Calculated properties

Formula; Symmetry; Theory; Remark; Magnetic moment [μB/formula unit]
CaMg4Pd2; P42/mnm, #136; DFT-r2SCAN; -; 0.00
K2CdSiS4; I-42m; HSEsol; -; 0.00
Co2NiPd; P4/nmm, #129; MS1; -; 4.61
Ba2LaRuO6; R-3, #148; TASK; not the ground state; 3.00
CaV4Sb12; Im-3, #204; DFT-PBE; another spin order may be lower; 9.30
A15 Zr3Sn; -; DFT-PBEsol; -; 0.00
Ca2RhH6; Fm-3m, #225; DFT-r2SCAN; -; 0.00
NaSrFe2O6; Fm-3m, #225; DFT-r2SCAN; -; 7.8